Calculated properties

Task: estimate the HSE result for an arsenic vacancy defect (VAs) in aluminum arsenide.
Answer: metastable charge-state transition level (2+/3+) referenced to the VBM 0.46 eV, metastable charge-state transition level (2+/3+) under the CBM 1.63 eV, metastable charge-state transition level (1+/2+) referenced to the VBM 0.20 eV, metastable charge-state transition level (1+/2+) under the CBM 1.89 eV, metastable charge-state transition level (0/1+) referenced to the VBM 1.38 eV and metastable charge-state transition level (0/1+) under the CBM 0.72 eV

Task: estimate the r²SCAN result for Ge on La's site next to a vacancy of La in hexagonal La2O3 [P-3m1] (remark: some electrons of Ge_La–v_La(-6) may be the host's own; Ge_La–v_La(-6) may not be converged; Ge_La–v_La can rearrange into a lower defect; the host may rearrange around Ge_La–v_La(-6)).
Answer: metastable charge-state transition level (6-/5-) referenced to the VBM 3.90 eV

Task: estimate the r²SCAN result for Ba on Hf's site next to F on O's site in monoclinic HfO2 [P21/c] (remark: the host may rearrange around Ba_Hf–F_O(+1)).
Answer: metastable charge-state transition level (0/1+) referenced to the VBM 0.52 eV

Q: What does r²SCAN give for a zirconium–hydrogen defect pair (Zr_Si–Hᵢ) in alpha-quartz silicon dioxide [P3₂21]?
A: The metastable charge-state transition level (0/1+) referenced to the VBM is 4.68 eV and the metastable charge-state transition level (1-/0) referenced to the VBM is 3.31 eV.

Task: estimate the HSE result for a calcium–nitrogen defect pair (CaAl–NO) in α-aluminum oxide (remark: Ca_Al–N_O(+4) can rearrange into a lower defect; Ca_Al–N_O(+4) may not be converged; the host may rearrange around Ca_Al–N_O(+4)).
Answer: metastable charge-state transition level (3+/4+) referenced to the VBM 0.63 eV and metastable charge-state transition level (3+/4+) under the CBM 7.48 eV

Q: What does HSE give for an arsenic–antimony defect pair (AsGe–SbGe) in rutile germania [P4₂/mnm]?
A: The metastable charge-state transition level (1+/2+) referenced to the VBM is 3.45 eV, the metastable charge-state transition level (1+/2+) under the CBM is 0.29 eV, the metastable charge-state transition level (0/1+) referenced to the VBM is 2.97 eV and the metastable charge-state transition level (0/1+) under the CBM is 0.77 eV.

Q: What does HSE give for a lanthanum–vacancy defect pair (LaHf–VO) in hafnon (hafnium orthosilicate)?
A: The metastable charge-state transition level (0/1+) referenced to the VBM is 3.92 eV, the metastable charge-state transition level (0/1+) under the CBM is 3.32 eV, the metastable charge-state transition level (1-/0) referenced to the VBM is 3.46 eV and the metastable charge-state transition level (1-/0) under the CBM is 3.78 eV.

Q: What does HSE give for a magnesium–niobium defect pair (MgTi–NbTi) in anatase (titania) (remark: the host may rearrange around Mg_Ti–Nb_Ti(+1))?
A: The metastable charge-state transition level (0/1+) referenced to the VBM is 1.16 eV and the metastable charge-state transition level (0/1+) under the CBM is 2.49 eV.

Q: What does HSE give for an oxygen–oxygen defect pair (ON–ON) in beta-silicon nitride?
A: The metastable charge-state transition level (1+/2+) referenced to the VBM is 3.80 eV, the metastable charge-state transition level (1+/2+) under the CBM is 1.97 eV, the metastable charge-state transition level (0/1+) referenced to the VBM is 2.31 eV, the metastable charge-state transition level (0/1+) under the CBM is 3.46 eV, the metastable charge-state transition level (1-/0) referenced to the VBM is 4.55 eV and the metastable charge-state transition level (1-/0) under the CBM is 1.23 eV.

Q: What does r²SCAN give for Al on Ga's site next to interstitial Ga in β-Ga2O3 [C2/m]?
A: The metastable charge-state transition level (2+/3+) referenced to the VBM is 2.79 eV and the metastable charge-state transition level (1+/2+) referenced to the VBM is 2.63 eV.

Q: What does HSE give for B on Si's site next to F on O's site in Si2N2O [Cmc21]?
A: The metastable charge-state transition level (1-/0) referenced to the VBM is 6.39 eV and the metastable charge-state transition level (1-/0) under the CBM is 0.22 eV.

Task: estimate the HSE result for a phosphorus vacancy defect (VP) in indium(III) phosphide.
Answer: metastable charge-state transition level (1-/0) referenced to the VBM 0.95 eV and metastable charge-state transition level (1-/0) under the CBM 0.40 eV